Computed values

## CrOCl (Pmmn, #59)
vdW-DF-C09 results
conventional cell volume (Z = 2): 92.32 Å³

## RhNi₂Al₃ (P3̄m1, #164)
LAK results
unit cell volume (Z = 1): 76.14 Å³

## MgZn5O6 (P31m)
rigid-ion Morse (force field) results
volume of the unit cell: 140.4 Å³
number of atoms in the cell: 12
volume per atom: 11.70 Å³

## CuS (P63mc)
SevenNet-l3i5 (machine-learned potential) results
conventional cell volume (Z = 4): 141.1 Å³

## Ba₂CaS₃ (P3̄m1, #164)
DFT-LDA results
volume of the unit cell: 166.5 Å³
number of formula units Z: 1

## LaZn₂GeN (Cmcm, #63)
AM05 results
unit cell volume: 331.0 Å³
number of formula units Z: 4
volume per atom: 16.55 Å³

## CaNiCuP₂ (I4̄m2, #119)
r²SCAN results
volume of the conventional unit cell (Z = 2): 146.3 Å³
volume per atom: 14.63 Å³

## Nd₃SiN (Pm3̄m, #221)
MACE-MPA-0 (machine-learned potential) results
cell volume V (Z = 1): 117.2 Å³
volume per atom: 23.44 Å³